First-principles data

[r2SCAN+rVV10] amorphous Al0.71Nb0.29O1.79 (remark: a learned potential made the glass): vibrational entropy at 300 K = 1.78 k_B per atom, zero-point energy = 84.8 meV/atom
[r2SCAN+rVV10] amorphous Sn48Zn37Ge15 oxide (remark: a learned potential made the glass): vibrational entropy at 300 K = 2.48 k_B per atom, zero-point energy = 67.2 meV/atom
[r2SCAN+rVV10] amorphous InZnOx (In:Zn = 71:29) (remark: a learned potential made the glass): vibrational entropy at 300 K = 2.75 k_B per atom, zero-point energy = 58.6 meV/atom
[r2SCAN+rVV10] amorphous Ge47As8Se45 (remark: a learned potential made the glass): vibrational entropy at 300 K = 4.70 k_B per atom, zero-point energy = 27.4 meV/atom
[r2SCAN] amorphous Fe0.79B0.11Si0.1 (remark: a learned potential made the glass): vibrational entropy at 300 K = 3.10 k_B per atom, zero-point energy = 45.3 meV/atom
[r2SCAN+rVV10] amorphous Zn0.6Ga0.15Sn0.14In0.11O1.27 (remark: a learned potential made the glass): vibrational entropy at 300 K = 2.63 k_B per atom, zero-point energy = 61.8 meV/atom
[r2SCAN] amorphous Fe63Zr20P17 (remark: a learned potential made the glass): vibrational entropy at 300 K = 3.60 k_B per atom, zero-point energy = 37.0 meV/atom
[r2SCAN] amorphous Fe0.48P0.21Co0.17B0.14 (remark: a learned potential made the glass): vibrational entropy at 300 K = 2.96 k_B per atom, zero-point energy = 49.0 meV/atom
[r2SCAN+rVV10] amorphous Nb61Ti39 oxide (remark: a learned potential made the glass): vibrational entropy at 300 K = 2.24 k_B per atom, zero-point energy = 72.9 meV/atom
[r2SCAN+rVV10] amorphous Hf0.61Ta0.17Zr0.17Pb0.05O2.04 (remark: a learned potential made the glass): vibrational entropy at 300 K = 2.48 k_B per atom, zero-point energy = 67.5 meV/atom
[r2SCAN] amorphous Fe0.69Ni0.17P0.14 (remark: a learned potential made the glass; some cells are partly ordered): vibrational entropy at 300 K = 3.48 k_B per atom, zero-point energy = 38.5 meV/atom
[r2SCAN] melt-quenched amorphous Fe-B-Si (14 at.% B and 5 at.% Si, balance Fe) (remark: a learned potential made the glass): vibrational entropy at 300 K = 3.10 k_B per atom, zero-point energy = 46.3 meV/atom
[r2SCAN+rVV10] amorphous Te0.63As0.17Ge0.15Sb0.05 (remark: a learned potential made the glass): vibrational entropy at 300 K = 5.66 k_B per atom, zero-point energy = 20.4 meV/atom
[r2SCAN+rVV10] an amorphous solid of 30.0% Si, 70.0% Te by atoms (remark: a learned potential made the glass): vibrational entropy at 300 K = 5.08 k_B per atom, zero-point energy = 29.6 meV/atom
[r2SCAN+rVV10] amorphous hafnium aluminum strontium oxynitride (Hf0.53Al0.34Sr0.13O0.746N0.636) (remark: a learned potential made the glass): vibrational entropy at 300 K = 2.32 k_B per atom, zero-point energy = 73.2 meV/atom
[r2SCAN] amorphous Ta0.77Si0.23 (remark: a learned potential made the glass): vibrational entropy at 300 K = 4.22 k_B per atom, zero-point energy = 32.5 meV/atom
[r2SCAN+rVV10] amorphous Se0.53S0.29Sb0.18 (remark: a learned potential made the glass): vibrational entropy at 300 K = 4.98 k_B per atom, zero-point energy = 28.0 meV/atom
[r2SCAN+rVV10] amorphous Hf64Si20Zr16 oxynitride with 12% N (remark: a learned potential made the glass): vibrational entropy at 300 K = 2.26 k_B per atom, zero-point energy = 75.2 meV/atom
[r2SCAN+rVV10] amorphous hafnium scandium oxynitride (Hf0.54Sc0.46O0.708N0.708) (remark: a learned potential made the glass): vibrational entropy at 300 K = 2.35 k_B per atom, zero-point energy = 68.0 meV/atom
[r2SCAN] amorphous Fe0.39Co0.33B0.28 (remark: a learned potential made the glass): vibrational entropy at 300 K = 2.75 k_B per atom, zero-point energy = 54.2 meV/atom
[r2SCAN] amorphous Fe0.59B0.24Ni0.17 (remark: a learned potential made the glass): vibrational entropy at 300 K = 2.90 k_B per atom, zero-point energy = 51.2 meV/atom
[r2SCAN+rVV10] amorphous Si80Al20 oxynitride with 48% N (remark: a learned potential made the glass): vibrational entropy at 300 K = 1.41 k_B per atom, zero-point energy = 106 meV/atom
[r2SCAN+rVV10] amorphous Ta0.71Al0.18Ba0.11O2.15 (remark: a learned potential made the glass): vibrational entropy at 300 K = 2.43 k_B per atom, zero-point energy = 72.9 meV/atom
[r2SCAN] amorphous Co84Ta16 (remark: a learned potential made the glass; some cells are partly ordered): vibrational entropy at 300 K = 3.79 k_B per atom, zero-point energy = 34.3 meV/atom